First-principles data

Compound, Space group, System, Method, Remark, Result
ReF5 (rhenium(V) fluoride), C2/c, -, r²SCAN+rVV10, -, modulus of the Re atomic spin moment with SO coupling 0.81 μB
La5SbS4, Immm, -, r²SCAN+rVV10, -, Sb 5p-band center vs. E_F (occupied states) -2.52 eV; per-atom electron population of the occupied S(3p) states 4.5; S 3p-band center vs. E_F (occupied states) -4.55 eV
Rh2La3Ge4, C2/m, -, r²SCAN, -, La 5d PDOS at E_F (states/eV/La atom) 0.64; La 4f PDOS at E_F (states/eV/La atom) 0.082; Rh 4d PDOS at E_F (states/eV/Rh atom) 0.51; Ge 4s PDOS at E_F (states/eV/Ge atom) 0.025; Ge 4p PDOS at E_F (states/eV/Ge atom) 0.44
InSe (indium(II) selenide), Pbca, -, r²SCAN+rVV10, -, pressure dependence of the mean index of refraction d⟨n⟩/dP 227.89 10⁻³ per GPa; stress-optical constant C_max 198.71 per TPa; maximum M_2 (longitudinal acoustic mode) 2079.3 10⁻¹⁵ s³/kg; maximum n⁷p²/(ρv) for Brillouin scattering 11041.6 10⁻⁹ m² s/kg
SnPt9Hf2, P4/mmm, -, r²SCAN, -, CIE 1976 lightness 81; a* (CIELAB colour) 0.00; CIELAB b* -1; chroma in the CIE L*a*b* colour space 1
C10H8N2O2Te, P-1, -, rVV10, -, softest optical mode frequency at q = 0 (negative if unstable) 39.55 cm⁻¹
ordered CdTe0.8S0.2, R3m, -, r²SCAN+rVV10, -, volume 32.6 Å³/atom
Zr2La2O5Te2, I4/mmm, at 6 GPa, HSE, -, computed band-gap energy 1.50 eV
CdCu2SiTeS3, Cm, -, r²SCAN, without LO-TO splitting, highest optical phonon frequency at Γ 482 cm⁻¹
TlH2AsO4 (thallium dihydrogen arsenate), Fdd2, -, r²SCAN, -, effective mass of electrons 1.20 m₀
KLaF4 (potassium lanthanum tetrafluoride), Pnma, -, r²SCAN, -, shear modulus of elasticity 27 GPa; E 70 GPa
Cs2H2As2O7, C2/c, -, r²SCAN, -, average Bader volume of Cs 36.6 Å^3; average Bader volume of H 1.3 Å^3; average Bader volume of As 8.3 Å^3; average Bader volume of O 18.5 Å^3
Cs2LiTlBi2, Ibam, -, r²SCAN+rVV10, -, abs(C_Q) for Bi 645 MHz; highest nuclear quadrupole resonance frequency of bismuth 107 MHz
MgAg2Rb2Br6, C2/m, -, r²SCAN+rVV10 shifted to the HSE06 gap, -, direct absorption onset at α = 1 μm⁻¹ 3.48 eV; computed absorption onset relative to the band gap 0.25 eV; direct absorption onset at α = 10 μm⁻¹ 4.49 eV; optical absorption coefficient for vertical transitions at a wavelength of 589 nm 0.00 per μm; theoretical maximum power conversion efficiency of a 0.5 μm thick solar cell from direct absorption 1.2 %
Sr3Sb2O8, R-3m, -1% biaxial strain in the (0001) plane, GGA-PBEsol, -, volume 15.5 Å³/atom
NiCuO2, P63/mmc, -, r²SCAN+U, -, luminous transmittance of a 10 nm thick film 74 %; hyperbolic spectral bandwidth Δ(ħω) 0.00 eV; ⟨ε_2^inter⟩ (800–2500 nm) 6.5
TaScBiO6, P42nm, -, r²SCAN, -, small-sphere absorption in water over the 400–700 nm range 9.5 μm²/μm³; small-sphere absorption in water over the 700–1350 nm range 6.7 μm²/μm³
TaZrLaO6, P-31c, on the lattice of LaTiTaO6, DD-r²SCANH, -, computed band-gap energy 6.79 eV
CuPtSe3, C2/m, -, r²SCAN, -, "free-carrier plasma frequency 2.48 eV; r.m.s. Fermi speed 2.90 ×10⁵ m/s; ρλ 25.0 ×10⁻¹⁶ Ω m²; ħω_p,min 1.38 eV; maximum plasma energy ħω_p 3.31 eV; ρλ along the most favorable axis 15.0 ×10⁻¹⁶ Ω m²"
NpPbTl2S4, P2/m, -, r²SCAN+rVV10, -, electron density-of-states effective mass 6.9 m₀; N_C (300 K) 4.6e+20 cm^-3; energy separation to the next conduction band of the same spin 0.04 eV; hole effective mass 0.39 m₀; density of states effective mass of holes 0.49 m₀; N_V (300 K) 8.7e+18 cm^-3
ordered Lu2Hf0.5Zr0.5N3, C2/m, -, r²SCAN, -, heat of formation -2.06 eV per atom
Zn2CoSc8, C2/m, -, r²SCAN, -, Sc 3d PDOS at E_F (states/eV/Sc atom) 0.60; Co 3d PDOS at E_F (states/eV/Co atom) 0.35; Zn 3d PDOS at E_F (states/eV/Zn atom) 0.013
PtPd5, Cmmm, -, r²SCAN, -, small-sphere absorption in water over the 400–700 nm range 13 μm²/μm³; small-sphere absorption in water over the 700–1350 nm range 2.6 μm²/μm³
CaTiSb3, Pbcm, -, r²SCAN+rVV10, -, computed band gap with SOC 0.00 eV
Mn2LaBaS5, P4/mmm, +1.5% biaxial strain in the (001) plane, GGA-PBEsol, -, volume 21.9 Å³/atom
Sn2Te3, R-3m, -, HSE, -, computed band-gap energy 0.00 eV
Pt3Pd2Sr, P6/mmm, -, r²SCAN, -, principal EFG component V_zz at the Sr site 4.55 ×10²¹ V/m²; asymmetry parameter η of the Sr EFG tensor 0.00; abs(C_Q) for Sr 33.6 MHz; highest nuclear quadrupole resonance frequency of strontium 5.60 MHz; asymmetry parameter η of the Pd EFG tensor 0.00
HfPd2F8, C2/m, -, r²SCAN, -, hole mass m_h at 29 degrees from [10−1] 8.6 m₀; hole mass m_h at 12 degrees from [101] 17 m₀
WTa3Te2S6, Imm2, -, r²SCAN+rVV10, -, principal EFG component V_zz at the W site -14.2 ×10²¹ V/m²; asymmetry parameter η of the W EFG tensor 0.16; principal EFG component V_zz at the Te site 30.8 ×10²¹ V/m²; asymmetry parameter η of the Te EFG tensor 0.14
ZnCu2I4, P-42m, -, OFR2, -, volume 29.7 Å³/atom
SrBaPI, R3m, -, r²SCAN+rVV10, -, abs(C_Q) for I 26.2 MHz; highest nuclear quadrupole resonance frequency of iodine 7.86 MHz
SrLaO4, Cm, -, r²SCAN, -, d_NN(O–O) 1.34 angstrom; nearest-neighbour bond length d(La–O) 2.25 angstrom; nearest-neighbour bond length d(Sr–O) 2.43 angstrom